Formula; Symmetry; Theory; Result
Co5P2Zr; No. 71; DFT (r2SCAN); "energy above hull (E_hull) 146 meV/atom; E_coh 5.03 eV/atom; N(E_F) 0.51 per eV per atom; bare electronic specific heat coefficient γ 9.60 mJ/(mol K²); crystal density 7.92 g/cm^3"
Chevrel phase CaMo6S8; -; DFT (r2SCAN); "energy above hull (E_hull) 0.0 meV/atom; E_coh 5.00 eV/atom; N(E_F) 0.68 per eV per atom; bare electronic specific heat coefficient γ 24.2 mJ/(mol K²); crystal density 5.16 g/cm^3"
TaZrWMo; F-43m; PET-OMAD-S (machine-learned potential); "lowest optical phonon frequency at Γ (imaginary shown as negative) 117.5 cm^-1; direction-averaged CLTE at room temperature 7.666 ppm/°C; Grüneisen coefficient at a temperature of 300 K 1.801; isobaric heat capacity C_p at room temperature 97.00 J/(mol K); entropy at 298.15 K 148.96 J/(mol K)"
NiPd14Au; Amm2; DFT (r2SCAN); "energy above hull (E_hull) 29 meV/atom; E_coh 4.08 eV/atom; N(E_F) 1.08 per eV per atom; bare electronic specific heat coefficient γ 40.8 mJ/(mol K²); crystal density 12.11 g/cm^3; DFT+SOC formation energy 0.007 eV/atom"
CIn2NY4; No. 164; DFT (r2SCAN); "energy above hull (E_hull) 109 meV/atom; E_coh 5.07 eV/atom; N(E_F) 0.43 per eV per atom; bare electronic specific heat coefficient γ 8.08 mJ/(mol K²); crystal density 5.74 g/cm^3"
AlC3Cr2Ta2; No. 194; PBEsol+DMFT; γ 19.112 mJ/(mol K²)
LiLaTiO4; P4/nmm; DFT (r2SCAN); "vibrational entropy at 50 K 7.0 J/(mol K); vibrational entropy at 100 K 30.1 J/(mol K); vibrational entropy at 200 K 85.4 J/(mol K); vibrational entropy at 298 K 134.4 J/(mol K); vibrational entropy at 600 K 240.1 J/(mol K); vibrational entropy at 1000 K 324.8 J/(mol K)"
Al4GePd3Sr2; No. 115; DFT (r2SCAN); "energy above hull (E_hull) 114 meV/atom; E_coh 4.09 eV/atom; N(E_F) 0.51 per eV per atom; bare electronic specific heat coefficient γ 11.9 mJ/(mol K²); crystal density 5.53 g/cm^3"